| compound | space group | case | method | result |
|---|---|---|---|---|
| tetragonal BaAu3Ga | I4mm | - | r2SCAN | energy above the convex hull 18 meV per atom; crystal binding energy relative to isolated atoms 3.65 eV per atom; density of states at the Fermi level 0.41 per eV per atom; γ_bare 4.85 mJ/(mol K²); volumetric mass density 11.25 g/cm^3; SOC-corrected formation energy -0.611 eV per atom |
| cubic NbFeIrAl(110) slab | F-43m | 4.3 Å thick film | PBEsol+DMFT | Sommerfeld parameter γ 19.864 mJ/(mol K²) |
| orthorhombic Na2LiGaAs2 | Cmce | - | r2SCAN | CV at 50 K 42.0 J/(mol K); CV at 100 K 92.4 J/(mol K); CV at 200 K 128.4 J/(mol K); CV at 298 K 139.2 J/(mol K); CV at 600 K 147.0 J/(mol K); CV at 1000 K 148.8 J/(mol K) |
| hexagonal Ti2TaB6 | P6/mmm | - | r2SCAN | energy above the convex hull 0.0 meV per atom; crystal binding energy relative to isolated atoms 7.06 eV per atom; density of states at the Fermi level 0.22 per eV per atom; γ_bare 4.59 mJ/(mol K²); volumetric mass density 7.23 g/cm^3; SOC-corrected formation energy -1.005 eV per atom |